Computed values

Within DFT (r2SCAN), TlLa7Nb24O72 (space group Cm) is found to have a cell volume V (208 atoms) of 2904 Å³.
CsAlBiH (space group P3m1) was studied in DFT (PBEsol), where its cell volume V equals 117.5 Å³, its number of formula units Z equals 1 and its volume per atom equals 29.36 Å³.